First-principles data

compound & space group & functional & result \\
\hline
Pt$_{13}$In$_{9}$ & No. 12 & r2SCAN meta-GGA & rigidity modulus 45.8 GPa; Young modulus 126 GPa; Poisson ratio 0.37; theoretical density 15.2 g/cm3; B 168 GPa; elastic anisotropy (universal index) 0.84 \\
Ag$_{3}$CuF$_{7}$ & No. 8 & r2SCAN meta-GGA & rigidity modulus 16.0 GPa; Young modulus 44.4 GPa; Poisson ratio 0.38; theoretical density 5.82 g/cm3; B 59.3 GPa \\